Computed values

In5Th3 (#63) was studied in GGA-PBE, where its density equals 9.42 g/cm³, its energy above competing phases equals -35 meV/atom, its cohesive energy equals 4.16 eV/atom and its states at Fermi level equals 0.56 per eV per atom.
Within r²SCAN+rVV10, PaLuSe4 (#13) is found to have a density of 6.82 g/cm³, an energy above competing phases of 15 meV/atom and a cohesive energy of 5.44 eV/atom.
Within GGA-PBE, Pt2ScLu (#63) is found to have a density of 13.21 g/cm³, an energy above competing phases of 30 meV/atom, a cohesive energy of 6.05 eV/atom and a states at Fermi level of 0.59 per eV per atom.
GaNiMn (#189) was studied in r²SCAN, where its density equals 7.61 g/cm³, its energy above competing phases equals 82 meV/atom, its cohesive energy equals 3.86 eV/atom and its states at Fermi level equals 0.43 per eV per atom.